DFT results

a-Pb27.3O54.5Ga18.2 by r2SCAN+rVV10 (remark: a learned potential made the glass) => Cahill-Pohl minimum thermal conductivity at 300 K 0.44 W/(m K), Cahill-Pohl minimum thermal conductivity at high temperature 0.45 W/(m K), longitudinal speed of sound 2.70 km/s, transverse speed of sound 1.44 km/s
a-Si20.9Ca18.6O60.5 by r2SCAN+rVV10 (remark: a learned potential made the glass) => Cahill-Pohl minimum thermal conductivity at 300 K 1.0 W/(m K), Cahill-Pohl minimum thermal conductivity at high temperature 1.2 W/(m K), longitudinal speed of sound 5.82 km/s, transverse speed of sound 3.12 km/s
a-SiC:H (10 at.% Si, 58 at.% C and 32 at.% H, ρ = 2.470 g/cm³) by r2SCAN+rVV10 (remark: a learned potential made the glass; the glass is under strong stress) => Cahill-Pohl minimum thermal conductivity at 300 K 1.9 W/(m K), Cahill-Pohl minimum thermal conductivity at high temperature 3.7 W/(m K), longitudinal speed of sound 11.1 km/s, transverse speed of sound 6.24 km/s
a-Ta18Nb6.9La5.1O70 by r2SCAN+rVV10 (remark: a learned potential made the glass) => Cahill-Pohl minimum thermal conductivity at 300 K 0.73 W/(m K), Cahill-Pohl minimum thermal conductivity at high temperature 0.79 W/(m K), longitudinal speed of sound 4.00 km/s, transverse speed of sound 2.18 km/s
a-Al26.8Ti11O62.2 by r2SCAN+rVV10 (remark: a learned potential made the glass) => Cahill-Pohl minimum thermal conductivity at 300 K 1.4 W/(m K), Cahill-Pohl minimum thermal conductivity at high temperature 1.8 W/(m K), longitudinal speed of sound 7.72 km/s, transverse speed of sound 4.19 km/s
amorphous Zn50Ga23Sn15W12 oxide by r2SCAN+rVV10 (remark: a learned potential made the glass) => Cahill-Pohl minimum thermal conductivity at 300 K 0.90 W/(m K), Cahill-Pohl minimum thermal conductivity at high temperature 1.0 W/(m K), longitudinal speed of sound 4.76 km/s, transverse speed of sound 2.45 km/s
amorphous Ta67La33 oxide by r2SCAN+rVV10 (remark: a learned potential made the glass) => Cahill-Pohl minimum thermal conductivity at 300 K 0.70 W/(m K), Cahill-Pohl minimum thermal conductivity at high temperature 0.75 W/(m K), longitudinal speed of sound 3.96 km/s, transverse speed of sound 2.04 km/s
amorphous B49H30N21 at 2.651 g/cm³ by r2SCAN+rVV10 (remark: a learned potential made the glass; the glass is under strong stress) => Cahill-Pohl minimum thermal conductivity at 300 K 2.0 W/(m K), Cahill-Pohl minimum thermal conductivity at high temperature 5.5 W/(m K), longitudinal speed of sound 13.8 km/s, transverse speed of sound 8.13 km/s